Calculated properties

* RhCuAl6 (space group Fm-3m): GGA-PBEsol cell volume V 463.5 Å³, number of atoms in the cell 32
* Cu3NbO4 (space group P-43m, #215): GGA-PBEsol cell volume V 132.8 Å³, number of formula units Z 1
* Co3Fe2Ni (space group Pmm2, #25): GGA-PBEsol cell volume V 64.11 Å³, number of atoms in the cell 6
* mitrofanovite Pt3Te4: r2SCAN+rVV10 cell volume V (hexagonal axes) 499.7 Å³, number of atoms in the cell 21
* Na4CuF6 (space group P-1, #2): r²SCAN cell volume V (11 atoms) 143.6 Å³, volume per atom 13.05 Å³
* GeAs4Te7 (space group P-3m1, #164): r2SCAN+D4 cell volume V 335.5 Å³, number of atoms in the cell 12
* CsAgPb2Cl7 (space group I-4m2, #119): r2SCAN+rVV10 cell volume V (22 atoms) 654.3 Å³, volume per atom 29.74 Å³
* MgLaCo2P2 (space group P-3m1): GGA-PBEsol cell volume V 91.68 Å³, number of atoms in the cell 6
* In4B2N4AsP (space group Cm, #8): r²SCAN cell volume V 349.3 Å³, number of formula units Z 2
* Na3Ag3P2 (space group Pmmm, #47): MACE-MPA-0 (machine-learned potential) cell volume V 208.0 Å³, number of atoms in the cell 8, volume per atom 26.00 Å³
* Hf10AuC8S3 (space group C2/m, #12): r²SCAN cell volume V (88 atoms) 1301 Å³, volume per atom 14.78 Å³
* CaCu4P2 (space group R-3m, #166): PET-OMAD-S (machine-learned potential) cell volume V (hexagonal axes) 300.2 Å³, number of formula units Z 3, volume per atom 14.30 Å³
* CaSb4Te7 (space group P-3m1, #164): optB86b-vdW cell volume V (Z = 1) 391.9 Å³
* BeTiSi (space group P6_3/mmc, #194): LDA cell volume V (6 atoms) 72.52 Å³
* D0c Pt3Al: WC cell volume V (16 atoms) 235.4 Å³, volume per atom 14.71 Å³
* PbSiCSn (space group P3m1): PET-OMat-S (machine-learned potential) cell volume V 90.14 Å³, number of atoms in the cell 4
* Hf2TiSi3 (space group P-3m1, #164): PET-MAD-S 1.6 (machine-learned potential) cell volume V (6 atoms) 107.3 Å³, volume per atom 17.88 Å³
* LiCaSn (space group P-6m2, #187): PET-OMat-S (machine-learned potential) cell volume V 227.7 Å³, number of formula units Z 3
* Zr2InBiTe2 (space group P-4m2, #115): GGA-PBEsol cell volume V 146.5 Å³, number of formula units Z 1, volume per atom 24.42 Å³
* Ge3Sc2Se3Te3 (space group R3m): rev-vdW-DF2 cell volume V (hexagonal axes) 862.2 Å³, number of atoms in the cell 33
* CrAuSe4 (space group P2/m): HSE03 cell volume V 136.7 Å³, number of formula units Z 1, volume per atom 22.78 Å³
* V2Ir3Mg (space group P4/mmm): SevenNet-l3i5 (machine-learned potential) cell volume V 87.73 Å³, number of formula units Z 1
* V3GaC2 (space group P6_3/mmc, #194): rVV10 cell volume V 133.9 Å³, number of atoms in the cell 12, volume per atom 11.16 Å³
* CdAlBiTe (space group R3m, #160): r2SCAN+rVV10 cell volume V (hexagonal axes) 396.7 Å³, number of formula units Z 3